Simulation summary

## Ba$_4$NS (#12)
r2SCAN+rVV10 results
remark: elastically unstable
elastic modulus c$_{46}$: -2.4 GPa

## amorphous CaO/P$_2$O$_5$-doped SiO$_2$ (12.1 mol% CaO and 9.9 mol% P$_2$O$_5$)
r2SCAN+rVV10 results
remark: a learned potential made the glass
Cahill-Pohl minimum thermal conductivity at room temperature: 0.97 W m⁻¹ K⁻¹
Cahill–Pohl κ$_{min}$ in the high-temperature limit: 1.1 W m⁻¹ K⁻¹
longitudinal wave velocity: 5.31 km s⁻¹
shear wave velocity: 3.15 km s⁻¹

## amorphous B68H32 at 1.469 g/cm³
r2SCAN+rVV10 results
remark: a learned potential made the glass
Cahill-Pohl minimum thermal conductivity at room temperature: 1.6 W m⁻¹ K⁻¹
Cahill–Pohl κ$_{min}$ in the high-temperature limit: 2.3 W m⁻¹ K⁻¹
longitudinal wave velocity: 7.74 km s⁻¹
shear wave velocity: 4.82 km s⁻¹

## MgRh$_2$Ga (#123)
r2SCAN meta-GGA results
Re(ε) at 633 nm: -1.7
imaginary part of the dielectric constant at a wavelength of 633 nm: 16